DFT results

r2SCAN+rVV10 predicts that v_I (q = 0) in Cs3I4Re3S4 (Fm-3m, cubic) (24e site (0.29, 0, 0), under I-rich conditions) has a formation energy of 2.43 eV.

r2SCAN meta-GGA gives VNiRhGa (I-4m2) a unscreened plasma energy of free electrons of 3.11 eV, a least unscreened plasma energy over polarisations of 2.57 eV, a lowest plasmon of 15.26 eV, a sunlight absorbed by an opaque piece of 43 %, a daylight through a 10 nm film of 14 % and a width of hyperbolic range of 0.00 eV.

r2SCAN+rVV10 predicts that F6H3OP (P-1, triclinic) has a formation energy of -2.20 eV/atom.

r2SCAN+U+rVV10 predicts that AuTiF6 (P-1) (remark: without LO-TO splitting) has a highest zone-center phonon frequency of 629 cm-1.

HSE06 + spin-orbit coupling predicts that ordered W0.5Mo0.5S2 (Amm2, orthorhombic) has a undoped conductivity over relaxation time (900 K) of 0.00084 ×10¹⁸ per Ω m s.

r2SCAN meta-GGA gives BaCa2Ga (Cmcm) a states at the Fermi level per eV per atom of its element (Ba 5d) of 0.15, a states at the Fermi level per eV per atom of its element (Ca 3d) of 0.11, a states at the Fermi level per eV per atom of its element (Ga 4s) of 0.004 and a states at the Fermi level per eV per atom of its element (Ga 4p) of 0.21.

DD-RSH-CAM predicts that v_P in anti-bixbyite magnesium phosphide (crystallographic site 8a located at 0, 0, 0) has a transition level above valence band (+3/+2) of 0.72 eV, a transition level below conduction band (+3/+2) of 1.85 eV, a transition level above valence band (+2/+1) of 0.88 eV, a transition level below conduction band (+2/+1) of 1.70 eV, a transition level above valence band (+1/0) of 2.31 eV and a transition level below conduction band (+1/0) of 0.26 eV.

HSE06 + spin-orbit coupling predicts that mobile holes (h⁺) in P3Sr (C2/m, monoclinic) has a Seebeck coefficient at 300 K (doping 1e+18 per cm³) of 563 μV/K, a Seebeck coefficient at 300 K (doping 1e+19 per cm³) of 366 μV/K, a Seebeck coefficient at 300 K (doping 1e+20 per cm³) of 176 μV/K and a Seebeck coefficient at 300 K (doping 1e+21 per cm³) of 32 μV/K.

r2SCAN meta-GGA gives Ag2F7Hg2K (Imm2, orthorhombic) an electron mass (along b) of 0.45 m_e, an electron mass (along a) of 0.50 m_e and an electron mass (along c) of 0.65 m_e.

r2SCAN+D3(BJ) gives F2O6P2Zr (P-3m1, trigonal) (+3% biaxial strain parallel to (0001)) a lowest optical phonon at the zone centre (negative if imaginary) of 65.86 cm⁻¹.

r2SCAN + spin-orbit coupling gives holes in LaAuSb (P63/mmc) (remark: The undoped crystal's own electrons and holes change the coefficient by 10 μV/K or more up to 10²⁰ per cm³ at 300 K, up to 10²⁰ at 600 K and up to 10²⁰ at 900 K, and the second set's often at heavier doping and lower temperature too. Those values, of which some even have their sign reversed, hang on the overlap, and on giving electrons and holes the same relaxation time. r2SCAN can close a real gap) a Seebeck coefficient at 600 K (doping 1e+21 per cm³) of 39 μV/K.

r2SCAN meta-GGA gives Mg5InGa (C2/c) a field gradient Vzz (In) of 14.6 ×10²¹ V/m², a field gradient's asymmetry (In) of 0.33, a quadrupole coupling size (In) of 272 MHz, a highest NQR line (In) of 44.9 MHz, a field gradient Vzz (Ga) of 8.32 ×10²¹ V/m² and a field gradient's asymmetry (Ga) of 0.25.

r2SCAN meta-GGA gives 57R-silicon carbide a strongest Raman line of 790 cm-1, a strongest Raman line percent of area of 33, a strongest Raman line efficiency of 49 ×10⁻⁹ per cm per sr, a total Raman efficiency of 150 ×10⁻⁹ per cm per sr and a mean electronic permittivity of 6.61. In experiments on SiC (3C, F-43m), the electronic permittivity is 6.5.

r2SCAN meta-GGA predicts that a (100)-oriented surface of GaHfPdRu (I-4m2, tetragonal) (film 8.4 angstroms in thickness) has a density of states within about 0.2 eV of the Fermi level of 0.522 states/eV per atom.

r2SCAN meta-GGA gives ordered Rb0.5Li0.5PuS2 (Cmcm, orthorhombic) a volume of 25.4 Å³/atom.

r2SCAN meta-GGA gives ordered CdSn0.5Si0.5As2 (I-42m, tetragonal) (under uniaxial strain of +3.6% in the [100] direction) a lowest optical phonon at the zone centre (negative if imaginary) of 49.12 cm⁻¹.